Computed values

Calculations on La6PdGe2 (space group P-62m, hexagonal) with r2SCAN yield a distance to the convex hull of 47 meV/atom, an E_coh of 4.60 eV per atom, a total density of states (TDOS) at EF of 0.96 per eV per atom, a bare electronic specific heat coefficient γ of 20.34 mJ/(mol K²) and a density of 6.82 g/cc. Calculations on YbPdGa (space group Pnma, orthorhombic) with r2SCAN yield a distance to the convex hull of 0.0 meV/atom, an E_coh of 3.86 eV per atom, a total density of states (TDOS) at EF of 0.94 per eV per atom, a bare electronic specific heat coefficient γ of 6.66 mJ/(mol K²), a density of 9.97 g/cc and a SOC-corrected formation energy of -0.886 eV per atom. With r2SCAN, we obtain for La2Au3Zn6 (space group P-62m, hexagonal) a distance to the convex hull of 51 meV/atom, an E_coh of 2.94 eV per atom, a total density of states (TDOS) at EF of 0.45 per eV per atom, a bare electronic specific heat coefficient γ of 11.7 mJ/(mol K²), a density of 9.49 g/cc and a SOC-corrected formation energy of -0.504 eV per atom. With r2SCAN, we obtain for FeNi3 (space group P6_3/mmc, hexagonal) a distance to the convex hull of 21 meV/atom, an E_coh of 4.76 eV per atom, a total density of states (TDOS) at EF of 0.65 per eV per atom, a bare electronic specific heat coefficient γ of 6.16 mJ/(mol K²) and a density of 8.89 g/cc. Calculations on AuCu3-type YbSn3 with r2SCAN yield a distance to the convex hull of 0.0 meV/atom, an E_coh of 3.37 eV per atom, a total density of states (TDOS) at EF of 0.30 per eV per atom, a bare electronic specific heat coefficient γ of 2.80 mJ/(mol K²), a density of 8.56 g/cc and a SOC-corrected formation energy of -0.413 eV per atom. When it is measured, the formation enthalpy is -42.1 kcal/mol, or -0.4564 eV/atom (AuCu3 type). Calculations on Ag2VF8 (space group C2/m, monoclinic) with r²SCAN+rVV10 yield a distance to the convex hull of 41 meV/atom, an E_coh of 3.87 eV per atom, a total density of states (TDOS) at EF of 0.12 per eV per atom, a bare electronic specific heat coefficient γ of 3.0 mJ/(mol K²) and a density of 4.77 g/cc. With r2SCAN, we obtain for Ta4Ir5In (space group Pmmm, orthorhombic) a distance to the convex hull of 61 meV/atom, an E_coh of 7.54 eV per atom, a total density of states (TDOS) at EF of 0.67 per eV per atom, a bare electronic specific heat coefficient γ of 15.9 mJ/(mol K²), a density of 18.61 g/cc and a SOC-corrected formation energy of -0.551 eV per atom. Calculations on Y4AgZn (space group P4/mmm) with r2SCAN yield a distance to the convex hull of 33 meV/atom, an E_coh of 3.68 eV per atom, a total density of states (TDOS) at EF of 0.71 per eV per atom, a bare electronic specific heat coefficient γ of 10.08 mJ/(mol K²) and a density of 5.47 g/cc. Calculations on La2Ni2Pd5In (space group P4/mbm, tetragonal) with r2SCAN yield a distance to the convex hull of 23 meV/atom, an E_coh of 4.66 eV per atom, a total density of states (TDOS) at EF of 0.40 per eV per atom, a bare electronic specific heat coefficient γ of 9.5 mJ/(mol K²) and a density of 9.73 g/cc. With r2SCAN, we obtain for Ho3Os4Ge13 (space group Pm-3n, cubic) (remark: 4f levels left out) a distance to the convex hull of 31 meV/atom, a total density of states (TDOS) at EF of 0.33 per eV per atom, a bare electronic specific heat coefficient γ of 15.4 mJ/(mol K²), a density of 10.01 g/cc and a SOC-corrected formation energy of -0.329 eV per atom. With r2SCAN, we obtain for Ti6CrSn2 (space group P-62m, hexagonal) a distance to the convex hull of 86 meV/atom, an E_coh of 4.45 eV per atom, a total density of states (TDOS) at EF of 0.42 per eV per atom, a bare electronic specific heat coefficient γ of 8.91 mJ/(mol K²), a density of 5.90 g/cc and a SOC-corrected formation energy of -0.220 eV per atom. Calculations on YPt5Si2 (space group Immm, orthorhombic) with r2SCAN yield a distance to the convex hull of 53 meV/atom, an E_coh of 6.19 eV per atom, a total density of states (TDOS) at EF of 0.38 per eV per atom, a bare electronic specific heat coefficient γ of 7.12 mJ/(mol K²), a density of 14.13 g/cc and a SOC-corrected formation energy of -0.933 eV per atom. Calculations on CrTe2 (space group Cmce) with r²SCAN+rVV10 yield a distance to the convex hull of 33 meV/atom, an E_coh of 3.27 eV per atom, a total density of states (TDOS) at EF of 0.44 per eV per atom, a bare electronic specific heat coefficient γ of 3.12 mJ/(mol K²), a density of 6.40 g/cc and a SOC-corrected formation energy of -0.353 eV per atom. Calculations on MgRu2B2 (space group P4/mbm, tetragonal) with r2SCAN yield a distance to the convex hull of 94 meV/atom, an E_coh of 5.61 eV per atom, a total density of states (TDOS) at EF of 0.39 per eV per atom, a bare electronic specific heat coefficient γ of 4.60 mJ/(mol K²) and a density of 7.79 g/cc. With r²SCAN+rVV10, we obtain for CaLa2P2 (space group P4/mbm, tetragonal) a distance to the convex hull of 19 meV/atom, an E_coh of 4.99 eV per atom, a total density of states (TDOS) at EF of 0.33 per eV per atom, a bare electronic specific heat coefficient γ of 3.85 mJ/(mol K²) and a density of 4.87 g/cc. With r2SCAN, we obtain for Ti2V3Si4 (space group P2_1/c, monoclinic) a distance to the convex hull of 0.0 meV/atom, an E_coh of 5.42 eV per atom, a total density of states (TDOS) at EF of 0.45 per eV per atom, a bare electronic specific heat coefficient γ of 9.54 mJ/(mol K²) and a density of 4.86 g/cc.